Computed values

DFT (LDA) run on GaInPSb (Pmm2, no. 25) finished: cell volume V = 208.8 Å³, number of formula units Z = 2
DFT-PBE run on LaLi2Te2 (I4/mmm, no. 139) finished: cell volume V (10 atoms) = 248.7 Å³
r²SCAN+D4 run on Cl2TeZn2 (I-4m2, no. 119) finished: cell volume V = 257.2 Å³, number of formula units Z = 2
PBE+U run on CaHgFeF6 (P-31c) finished: cell volume V (Z = 2) = 281.5 Å³
HISS+SOC run on AuPd7 (Fm-3m, no. 225) finished: cell volume V (32 atoms) = 487.5 Å³
BLYP run on Rb2Na2MgZn3As4 (Fmm2) finished: cell volume V = 1333 Å³, number of atoms in the cell = 48
DFT (r2SCAN) run on HgPbS (Pmn2_1, no. 31) finished: cell volume V = 184.9 Å³, number of atoms in the cell = 6
r²SCAN+rVV10 run on Cl4Cs2NaTl (P2/m, no. 10) finished: cell volume V = 269.0 Å³, number of formula units Z = 1